Formula & Space group & Case & measured & Functional & Result \\
\hline
NiZnSn & F-43m, #216 & - & - & DFT (r2SCAN) & energy above hull (E$_{hull}$) 36 meV/atom; cohesive energy E$_c$ 3.29 eV per atom; density of states at the Fermi level 0.41 per eV per atom; bare Sommerfeld coefficient 2.91 mJ/(mol K²); theoretical density 7.93 g cm⁻³; SOC-corrected formation energy -0.159 eV per atom \\
Co$_6$Ge$_2$Si & P-62m, #189 & - & - & PBEsol+DMFT & Sommerfeld coefficient γ 74.772 mJ/(mol K²) \\
chromium antimony triselenide (CrSbSe$_3$) & P2$_1$/m, #11 & - & - & r2SCAN+rVV10 & 50 K vibrational entropy 23.0 J/(mol K); 100 K vibrational entropy 67.5 J/(mol K); 200 K vibrational entropy 137.5 J/(mol K); 298 K vibrational entropy 183.5 J/(mol K); 600 K vibrational entropy 268.5 J/(mol K); 1000 K vibrational entropy 332.0 J/(mol K) \\
Li$_5$Ni$_4$AlTi$_2$O$_{12}$ & C2, #5 & - & - & harmonic phonons (r2SCAN, with PBEsol+U's Born charges) & r2SCAN ratio of the top to the bottom of the first phonon gap (1 if gapless) 1; zero-point vibrational energy (ZPVE) from the r2SCAN meta-GGA 70.5 meV/atom; entropy of lattice vibrations at 298 K at the r2SCAN level 372 J/(mol K); r²SCAN-calculated harmonic lattice heat capacity C$_v$ at 298 K 449 J/(mol K); harmonic ρc_v(298 K) from r2SCAN 3.64 MJ/(m³·K) \\
Pt$_2$Sb & C2/m, #12 & - & - & DFT (r2SCAN) & energy above hull (E$_{hull}$) 64 meV/atom; cohesive energy E$_c$ 4.91 eV per atom; density of states at the Fermi level 0.50 per eV per atom; bare Sommerfeld coefficient 3.51 mJ/(mol K²); theoretical density 15.38 g cm⁻³; SOC-corrected formation energy -0.230 eV per atom \\
strontium tetraborate (SrB$_4$O$_7$) & Pmn2$_1$, #31 & - & standard entropy 144.3 J/(mol K) (orthorhombic, 298 K) & DFT (r2SCAN) & 50 K vibrational entropy 5 J/(mol K); 100 K vibrational entropy 23 J/(mol K); 200 K vibrational entropy 70 J/(mol K); 298 K vibrational entropy 120 J/(mol K); 600 K vibrational entropy 259 J/(mol K); 1000 K vibrational entropy 391 J/(mol K) \\
ScMgRh$_2$ & P4/mmm, #123 & - & - & DFT (r2SCAN) & energy above hull (E$_{hull}$) 1 meV/atom; cohesive energy E$_c$ 4.99 eV per atom; density of states at the Fermi level 0.36 per eV per atom; bare Sommerfeld coefficient 3.40 mJ/(mol K²); theoretical density 7.32 g cm⁻³ \\
VAlB & Cmcm, #63 & - & - & PBEsol+DMFT & Sommerfeld coefficient γ 5.292 mJ/(mol K²) \\
A15 V$_3$Ir & Pm-3n, #223 & - & - & PBEsol+DMFT & Sommerfeld coefficient γ 8.164 mJ/(mol K²) \\
CoPt & P4/nmm, #129 & (101) facet, film thickness 10.0 Å & - & PBEsol+DMFT & Sommerfeld coefficient γ 55.62 mJ/(mol K²) \\
CsCl-type cobalt monosilicide (CoSi) & Pm-3m, #221 & uniaxial [001] strain of -0.8% & unstrained CoSi (B20, P213): Sommerfeld coefficient 1.1 mJ/(mol K²) & PBEsol+DMFT & Sommerfeld coefficient γ 6.806 mJ/(mol K²) \\
Cs$_2$MgInSb$_2$ & Ibam, #72 & - & - & r2SCAN+rVV10 & energy above hull (E$_{hull}$) 59 meV/atom; cohesive energy E$_c$ 2.53 eV per atom; density of states at the Fermi level 0.13 per eV per atom; bare Sommerfeld coefficient 1.86 mJ/(mol K²); theoretical density 4.78 g cm⁻³; SOC-corrected formation energy -0.594 eV per atom \\
SnP$_2$ & Cmmm, #65 & - & - & DFT (r2SCAN) & energy above hull (E$_{hull}$) 80 meV/atom; cohesive energy E$_c$ 3.30 eV per atom; density of states at the Fermi level 0.35 per eV per atom; bare Sommerfeld coefficient 2.46 mJ/(mol K²); theoretical density 4.24 g cm⁻³; SOC-corrected formation energy 0.046 eV per atom \\
Y$_2$B$_3$C$_2$ & Cmmm, #65 & - & - & DFT (r2SCAN) & 50 K vibrational entropy 4.2 J/(mol K); 100 K vibrational entropy 21.7 J/(mol K); 200 K vibrational entropy 66.5 J/(mol K); 298 K vibrational entropy 108.5 J/(mol K); 600 K vibrational entropy 204.4 J/(mol K); 1000 K vibrational entropy 286.3 J/(mol K) \\
Ce$_8$MnS$_{17}$ & C2/m, #12 & - & - & DFT (r2SCAN) & energy above hull (E$_{hull}$) 23 meV/atom; cohesive energy E$_c$ 5.25 eV per atom; density of states at the Fermi level 0.48 per eV per atom; bare Sommerfeld coefficient 29.6 mJ/(mol K²); theoretical density 4.83 g cm⁻³ \\
ordered Ta$_{0.5}$Nb$_{0.5}$W$_2$ & P-3m1, #164 & - & - & DFT (r2SCAN) & energy above hull (E$_{hull}$) 19 meV/atom; cohesive energy E$_c$ 7.78 eV per atom; density of states at the Fermi level 0.41 per eV per atom; bare Sommerfeld coefficient 2.88 mJ/(mol K²); theoretical density 16.97 g cm⁻³; SOC-corrected formation energy -0.066 eV per atom \\
IrSF & P6$_1$, #169 & - & - & PET-MAD, harmonic, at constant volume, on a structure that the potential relaxed and DFT didn't & MLIP harmonic C$_V$(298 K) 62.7 J/(mol K) \\
BaMg2RhGa & P4/mmm & - & - & DFT (r2SCAN) & energy above hull (E$_{hull}$) 12 meV/atom; cohesive energy E$_c$ 3.19 eV per atom; density of states at the Fermi level 0.38 per eV per atom; bare Sommerfeld coefficient 4.45 mJ/(mol K²); theoretical density 4.77 g cm⁻³ \\
VPd$_3$ & P6$_3$/mmc, #194 & - & - & PBEsol+DMFT & Sommerfeld coefficient γ 29.760 mJ/(mol K²) \\
ordered MgTe$_{0.8}$Se$_{0.2}$ & P3m1, #156 & - & - & r2SCAN+rVV10 & 50 K vibrational entropy 13.2 J/(mol K); 100 K vibrational entropy 30.2 J/(mol K); 200 K vibrational entropy 56.4 J/(mol K); 298 K vibrational entropy 74.4 J/(mol K); 600 K vibrational entropy 108.0 J/(mol K); 1000 K vibrational entropy 133.2 J/(mol K) \\
Ag$_2$Ga in which tin replaces 2 of 9 gallium atoms & - & - & - & DFT (r2SCAN) & volume change on formation from the elements -5.84 %; energy of formation ΔE$_f$ 0.0108 eV/atom; E$_{hull}$ (compound itself excluded from the hull) 0.022 eV/atom \\
YPd$_4$Pt & C2/m, #12 & - & - & DFT (r2SCAN) & energy above hull (E$_{hull}$) 30 meV/atom; cohesive energy E$_c$ 4.97 eV per atom; density of states at the Fermi level 0.41 per eV per atom; bare Sommerfeld coefficient 5.82 mJ/(mol K²); theoretical density 11.91 g cm⁻³; SOC-corrected formation energy -0.595 eV per atom \\
Y$_2$BiSb & R-3m, #166 & - & - & r2SCAN+rVV10 & energy above hull (E$_{hull}$) 1 meV/atom; cohesive energy E$_c$ 4.78 eV per atom; density of states at the Fermi level 0.12 per eV per atom; bare Sommerfeld coefficient 1.12 mJ/(mol K²); theoretical density 6.96 g cm⁻³; SOC-corrected formation energy -1.267 eV per atom \\
Ta$_2$Co & I4/mcm, #140 & +2% biaxial strain parallel to (110) & - & PBEsol+DMFT & Sommerfeld coefficient γ 6.684 mJ/(mol K²) \\